When amorphous Si63Ba37 oxide is calculated with r²SCAN+rVV10 (remark: a learned potential made the glass), the harmonic phonon specific heat at 500 K is 0.577 J/g·K and the harmonic phonon specific heat at 600 K is 0.607 J/g·K.

When a-Ta$_{20.6}$Zr$_{9.3}$O$_{70.1}$ is calculated with r²SCAN+rVV10 (remark: a learned potential made the glass), the harmonic phonon specific heat at 500 K is 0.386 J/g·K and the harmonic phonon specific heat at 600 K is 0.400 J/g·K.

We ran r2SCAN on FeWB metallic glass (atomic ratio Fe:W:B = 72:13:15) (remark: a learned potential made the glass) and found that its harmonic phonon specific heat at 500 K is 0.357 J/g·K and its harmonic phonon specific heat at 600 K is 0.362 J/g·K.

We ran r2SCAN on a-MoWSiB (atomic ratio Mo:W:Si:B = 31:19:10:40) (remark: a learned potential made the glass) and found that its harmonic phonon specific heat at 100 K is 0.128 J/g·K, its harmonic phonon specific heat at 150 K is 0.182 J/g·K, its harmonic phonon specific heat at 200 K is 0.222 J/g·K, its harmonic phonon specific heat at 250 K is 0.251 J/g·K, its harmonic phonon specific heat at 300 K is 0.272 J/g·K and its harmonic phonon specific heat at 400 K is 0.298 J/g·K.

We ran r²SCAN+rVV10 on amorphous Ga59Sn41 oxide (remark: a learned potential made the glass) and found that its harmonic phonon specific heat at 100 K is 0.176 J/g·K, its harmonic phonon specific heat at 150 K is 0.265 J/g·K, its harmonic phonon specific heat at 200 K is 0.336 J/g·K, its harmonic phonon specific heat at 250 K is 0.389 J/g·K, its harmonic phonon specific heat at 300 K is 0.429 J/g·K and its harmonic phonon specific heat at 400 K is 0.481 J/g·K.

When a-AsSeS (atomic ratio As:Se:S = 5:10:85) is calculated with r²SCAN+rVV10 (remark: a learned potential made the glass), the harmonic phonon specific heat at 500 K is 0.611 J/g·K and the harmonic phonon specific heat at 600 K is 0.620 J/g·K.

We ran r2SCAN on Ni$_{7}$W$_{3}$ metallic glass (remark: a learned potential made the glass; some cells are partly ordered) and found that its harmonic phonon specific heat at 100 K is 0.152 J/g·K, its harmonic phonon specific heat at 150 K is 0.198 J/g·K, its harmonic phonon specific heat at 200 K is 0.221 J/g·K, its harmonic phonon specific heat at 250 K is 0.233 J/g·K, its harmonic phonon specific heat at 300 K is 0.241 J/g·K and its harmonic phonon specific heat at 400 K is 0.248 J/g·K.

We ran r²SCAN+rVV10 on a-In–O–Zn (34.4 at.% In, 58.6 at.% O and 7 at.% Zn) (remark: a learned potential made the glass) and found that its harmonic phonon specific heat at 500 K is 0.428 J/g·K and its harmonic phonon specific heat at 600 K is 0.439 J/g·K.

We ran r²SCAN+rVV10 on amorphous Ti78Hf22 oxide (remark: a learned potential made the glass) and found that its harmonic phonon specific heat at 500 K is 0.606 J/g·K and its harmonic phonon specific heat at 600 K is 0.629 J/g·K.

We ran r²SCAN+rVV10 on a-Hf$_{18.9}$La$_{6.8}$Y$_{6.8}$Si$_{3.2}$O$_{64.4}$ (remark: a learned potential made the glass) and found that its harmonic phonon specific heat at 500 K is 0.370 J/g·K and its harmonic phonon specific heat at 600 K is 0.382 J/g·K.

When amorphous Si68Ca20B12 oxynitride with 8% N is calculated with r²SCAN+rVV10 (remark: a learned potential made the glass), the harmonic phonon specific heat at 500 K is 0.961 J/g·K and the harmonic phonon specific heat at 600 K is 1.02 J/g·K.

We ran r2SCAN on amorphous W50Mo31Si19 (remark: a learned potential made the glass) and found that its harmonic phonon specific heat at 500 K is 0.191 J/g·K and its harmonic phonon specific heat at 600 K is 0.192 J/g·K.

We ran r2SCAN on a-CoFeBP (atomic ratio Co:Fe:B:P = 41:15:24:20) (remark: a learned potential made the glass) and found that its harmonic phonon specific heat at 500 K is 0.560 J/g·K and its harmonic phonon specific heat at 600 K is 0.573 J/g·K.

We ran r2SCAN on CoFeB metallic glass (atomic ratio Co:Fe:B = 59:15:26) (remark: a learned potential made the glass) and found that its harmonic phonon specific heat at 500 K is 0.507 J/g·K and its harmonic phonon specific heat at 600 K is 0.518 J/g·K.

When a-Al$_{30.1}$Hf$_{6.7}$Sr$_{2.3}$O$_{60.9}$ is calculated with r²SCAN+rVV10 (remark: a learned potential made the glass), the harmonic phonon specific heat at 100 K is 0.172 J/g·K, the harmonic phonon specific heat at 150 K is 0.286 J/g·K, the harmonic phonon specific heat at 200 K is 0.385 J/g·K, the harmonic phonon specific heat at 250 K is 0.465 J/g·K, the harmonic phonon specific heat at 300 K is 0.528 J/g·K and the harmonic phonon specific heat at 400 K is 0.613 J/g·K.

When a-Si–Mg–O–N (30.3 at.% Si, 13 at.% Mg, 22.7 at.% O and 34 at.% N) is calculated with r²SCAN+rVV10 (remark: a learned potential made the glass), the harmonic phonon specific heat at 500 K is 0.992 J/g·K and the harmonic phonon specific heat at 600 K is 1.06 J/g·K.